Calculated properties

Formula	Symmetry	Case	Method	Remark	Result
Co1 Ni6 Pt5	Immm	-	r2SCAN	-	D(E<sub>F</sub>) with spin-orbit interaction 1.20 per eV per atom; cohesion energy calculated with SO coupling 4.91 eV per atom
Nb2 O14 S3	Pna2<sub>1</sub>	Cu at an interstitial site, at the allowed chemical potentials that minimize its formation energy	r²SCAN with HSE06 band edges	further charges may be stable	charge-state +3 formation energy (E<sub>F</sub> at the VB maximum) -5.12 eV; charge-state +2 formation energy (E<sub>F</sub> at the VB maximum) -4.82 eV; charge-state +1 formation energy (E<sub>F</sub> at the VB maximum) -2.46 eV
C1 Mg2 N2 O1	P-4m2	-	r²SCAN+rVV10	-	volume per atom 13 A^3/atom
ScAl3Te6	P-31c	(2-1-11) surface	r²SCAN+rVV10	-	E<sub>surf</sub> 0.4 J/m^2
Mo2 Ti6 Zn1	C2/m	-	r2SCAN	-	worst-axis ρ<sub>0λ</sub> 25.4 ×10⁻¹⁶ Ω m²; transport spin polarization -1 %
Cu1 Ga5 Pd6	P2/m	-	r2SCAN	-	Pd 4d orbital occupancy per atom 9.3; centroid of the occupied Pd 4d PDOS (E<sub>F</sub> = 0) -3.68 eV; Cu 3d orbital occupancy per atom 9.8; centroid of the occupied Cu 3d PDOS (E<sub>F</sub> = 0) -2.53 eV; Ga 4s orbital occupancy per atom 1.0; centroid of the occupied Ga 4s PDOS (E<sub>F</sub> = 0) -7.69 eV
Co3 Cu2 Y1	P6/mmm	-	r2SCAN	-	slope of ln(magnetic moment) vs. ln(volume) 0.75; modulus of hydrostatic compression 127 GPa
Ba2 Cd2 Cu2 S5	C2/m	-	optB88-vdW	-	electron effective mass 0.22 m_e
γ′-Cu<sub>3</sub>Al(100)/fcc Au(111) interface	-	-	r²SCAN+rVV10	-	work of separation (WoS) 2.70 J/m^2; shortest distance across the interface 2.52 Å; work function of Cu<sub>3</sub>Al minus that of Au -0.345 eV
F6 Pb1 Rb1 Tl1	P312	-	r2SCAN	-	density-of-states mass of conduction electrons 12 m_e; conduction-band effective DOS at 300 K 1.1e+21 per cm³; energy separation to the next conduction band 1.93 eV; effective mass (holes) 7.0 m_e; hole DOS mass m<sub>dh</sub> 13 m_e; valence-band effective DOS at 300 K 1.2e+21 per cm³
LaCrO3(001) on top of Xe(110)	-	-	r²SCAN+rVV10 with HSE06 band edges	-	hole barrier from LaCrO<sub>3</sub> into Xe 1.84 eV; electron barrier from Xe into LaCrO<sub>3</sub> -0.72 eV
Ba3In4Ge2	C2/m	-	r2SCAN	-	volume-normalized absorption cross section of a small nanosphere in water (400–700 nm) 14 μm²/μm³; volume-normalized absorption cross section of a small nanosphere in water (700–1350 nm) 5.7 μm²/μm³